Formula & Space group & Case & Method & Remark & Result \\
\hline
Na2ZrGe2O7 & P-1 & (001) surface, ending in NaO over GeO2, from the bulk band edges & HSE06 hybrid DFT & - & surface ionization energy 7.9 eV \\
Ag$_{4}$CoS$_{3}$ & P$\bar{1}$, triclinic & - & r²SCAN+rVV10 & - & density 6.24 g/cm³; energy above competing phases 114 meV/atom; cohesive energy 3.49 eV/atom \\
Ba2RhAu & Amm2 & - & r2SCAN meta-GGA & - & resistivity times mean free path along worst axis 115 ×10⁻¹⁶ Ω m² \\
BaAg2S2 & P-3m1 & - & SOGGA & - & calculated band gap 0.8 eV \\
h-BN & P63/mmc & interstitial Ti & HSE06 hybrid DFT & - & emission width at 300 K (electron capture at charge +2) 0.47 eV \\
Pb$_{5}$Sb$_{2}$OTe & P4/mmm, tetragonal & - & N12 & without LO-TO splitting & highest zone-center phonon frequency 158 cm⁻¹ \\
Zr$_{2}$Co$_{3}$CuAl$_{2}$ & P3m1, trigonal & - & r2SCAN meta-GGA & - & log moment slope with log volume 2.05; hydrostatic bulk modulus 134 GPa \\
NbSBr & F$\bar{4}$3m, cubic & - & r2SCAN meta-GGA & - & formation energy -1.3 eV per atom \\